Simulation summary

γ-selenium(IV) oxide by HSE06 -> calculated min. direct gap 5.28 eV
CoCu₂Al₈ (C2/m) by LDA -> density of states within about 0.4 eV of the Fermi energy 0.320 states/eV per atom